NbLiSeO6 (space group R3)
functional: PBEsol
polarization-averaged long-wavelength refractive index: 2.470
signed birefringence (nε − nω): 0.054